Task: estimate the DFT (PBEsol) result for Ba4In [I4/m].
Answer: E_form -0.21 eV atom⁻¹

Task: estimate the r2SCAN+rVV10 result for Ru3Se5F2 [Cm].
Answer: E_form -0.84 eV atom⁻¹

Task: estimate the r2SCAN+U result for Fe3Te4O12 [P21/c, no. 14].
Answer: E_form -1.35 eV atom⁻¹

Task: estimate the r2SCAN meta-GGA result for Nb10BaSiO19 [P63, no. 173].
Answer: E_form -2.78 eV atom⁻¹

Q: What does MS2 give for Rb2TeS2 [Cmc21, no. 36] (remark: doubtful: it includes the strain energy of another functional's geometry)?
A: The E_form is -0.95 eV atom⁻¹.

Task: estimate the r2SCAN meta-GGA result for AlAg4Y [F-43m, no. 216].
Answer: E_form -0.15 eV atom⁻¹

Q: What does optB88-vdW give for SrMgAl2 [R3m] (remark: doubtful: it includes the strain energy of another functional's geometry)?
A: The E_form is -0.17 eV atom⁻¹.

Q: What does r2SCAN meta-GGA give for AuCs3Ge4 [Pmmn, no. 59]?
A: The E_form is -0.35 eV atom⁻¹.

Q: What does r2SCAN+rVV10 give for AgCs5Sb2 [R-3m, no. 166]?
A: The E_form is -0.55 eV atom⁻¹.

Task: estimate the r2SCAN-L result for Ni2CaSb2 [P4/nmm, no. 129] (remark: doubtful: it includes the strain energy of another functional's geometry).
Answer: E_form -0.51 eV atom⁻¹

Q: What does r2SCAN+rVV10 give for Ga3Te3I [Pnma, no. 62]?
A: The E_form is -0.47 eV atom⁻¹.

Q: What does r2SCAN meta-GGA give for NbBi2AgO6 [P21/c, no. 14]?
A: The E_form is -1.68 eV atom⁻¹.

Task: estimate the r2SCAN meta-GGA result for LiCoN [Pnma].
Answer: E_form -0.26 eV atom⁻¹

Task: estimate the DFT (PBEsol) result for AlGa3Sb3As [Pm, no. 6].
Answer: E_form -0.15 eV atom⁻¹

Task: estimate the PET-OMat-S (machine-learned potential) result for Mg3VSe4 [P-43m, no. 215].
Answer: E_form -0.88 eV atom⁻¹

Task: estimate the r2SCAN meta-GGA result for Np4CaO12 [C2/m, no. 12].
Answer: E_form -3.15 eV atom⁻¹

Task: estimate the r2SCAN meta-GGA result for RuW2Ta [Fm-3m, no. 225].
Answer: E_form 0.12 eV atom⁻¹

Task: estimate the r2SCAN+U result for ZrMnO3 [R-3, no. 148].
Answer: E_form -3.05 eV atom⁻¹

Experiment gives Cs2O2 (Immm) a formation enthalpy of -497.87 kJ/mol (298.15 K).
Task: estimate the r2SCAN+rVV10 result for cesium peroxide (Cs2O2) [Immm, no. 71].
Answer: E_form -1.23 eV atom⁻¹

Q: What does r2SCAN meta-GGA give for Sn2Ca6O [P-3m1, no. 164]?
A: The E_form is -1.20 eV atom⁻¹.

Q: What does HSE06 hybrid DFT give for GaAlAg2O4 [R-3m, no. 166] (superlattice with 2/2 periodicity)?
A: The E_form is -1.65 eV atom⁻¹.

Task: estimate the r2SCAN meta-GGA result for Y5Si3C [P63/mcm].
Answer: E_form -0.72 eV atom⁻¹

Q: What does r2SCAN meta-GGA give for Al5Rh4Fe [P4/mmm, no. 123]?
A: The E_form is -0.97 eV atom⁻¹.

Q: What does r2SCAN meta-GGA give for Ti2PtO6 [P42/mnm, no. 136]?
A: The E_form is -2.40 eV atom⁻¹.